Computed values

RbAuBr2Cl (space group I4/mmm) / r²SCAN+rVV10 / number of 3p electrons per chlorine atom in filled states: 5.6 / mean energy of the filled chlorine 3p states measured from the valence band edge: -2.81 eV
LaIr4In (space group F-43m) / r2SCAN meta-GGA / number of 5d electrons per lanthanum atom in filled states: 2.5 / barycentre of the filled part of the La 5d band referenced to the Fermi energy: -3.08 eV / number of 4f electrons per lanthanum atom in filled states: 0.2 / barycentre of the filled part of the La 4f band referenced to the Fermi energy: -1.85 eV / number of 5d electrons per iridium atom in filled states: 7.9 / barycentre of the filled part of the Ir 5d band referenced to the Fermi energy: -2.73 eV
Bi2WO7 (space group P-1) / r²SCAN+rVV10 / density ρ: 8.48 g/cm³ / energy relative to the most stable decomposition products: 76 meV atom⁻¹ / cohesive energy (E_coh): 4.99 eV/atom
MgFeCrO4(110) slab (space group Imma), terminated by a half layer of Mg over 2 O / r²SCAN+U / Fe magnetic moment (topmost sites, within atomic spheres): 3.83 μ_B / Cr magnetic moment (topmost sites, within atomic spheres): 2.35 μ_B
SrMg2F6 (space group C2/m) / r2SCAN meta-GGA / electron effective mass m*: 0.57 mₑ
SrBi2B4O10 (space group P-1), conduction-band electrons / HSE06+SOC (remark: The electrons are so heavy that they may hop rather than move in bands, which the calculation assumes) / Seebeck coefficient at 900 K and a carrier concentration of 1e+18 cm⁻³: -748 uV/K / Seebeck coefficient at 900 K and a carrier concentration of 1e+19 cm⁻³: -549 uV/K / Seebeck coefficient at 900 K and a carrier concentration of 1e+20 cm⁻³: -350 uV/K / Seebeck coefficient at 900 K and a carrier concentration of 1e+21 cm⁻³: -148 uV/K
Sr2NiSn3 (space group Fmmm) / r2SCAN meta-GGA / density of states at the Fermi level with spin-orbit coupling: 0.48 per eV per atom
Mn2Fe2PtNi3 (space group I4mm) / r2SCAN meta-GGA (remark: doubtful: it relaxed to a cell whose proportions differ from the given one's by over 8%) / elastic tensor component C13: 152.5 GPa / elastic tensor component C33: 253.1 GPa / elastic tensor component C44: 104.9 GPa / largest single-site spin moment (m_max): 3.793 μ_B / νH: 0.314 / longitudinal wave velocity of the polycrystalline aggregate: 5.165 km/s
Sr2ZnOsO6 (space group I4/m) / HSE06 hybrid DFT / calculated band gap Eg: 0.48 eV
C12H16ClN3O2S (space group P-1) / r²SCAN+rVV10 / number of 2p electrons per carbon atom in filled states: 2.7 / mean energy of the filled carbon 2p states measured from the valence band edge: -5.10 eV / number of 1s electrons per hydrogen atom in filled states: 0.6 / mean energy of the filled hydrogen 1s states measured from the valence band edge: -5.71 eV / number of 2p electrons per oxygen atom in filled states: 4.9 / mean energy of the filled oxygen 2p states measured from the valence band edge: -3.75 eV
Sc3Ti2Ge3 (space group Cmcm) / r2SCAN meta-GGA / B0: 97 GPa
ordered Sn0.25Ge0.75Te (space group R3m) / HSE06+SOC / electron effective mass m*: 0.20 mₑ
NaZn(SO4)F (space group C2/c) / HSE06 hybrid DFT / calculated direct band gap: 6.74 eV / calculated E_gap with SO coupling: 6.66 eV
SrSeS2 (space group C2/c) / r²SCAN+rVV10 / minimum Se–S interatomic distance: 2.23 Å / minimum Sr–S interatomic distance: 2.95 Å
Ag7AuF12 (space group Immm) / r2SCAN meta-GGA / calculated E_gap with SO coupling: 0.00 eV
La2NiGeO6(10-14) slab (space group R-3) / r2SCAN meta-GGA / specific surface energy: 1.19 J/m²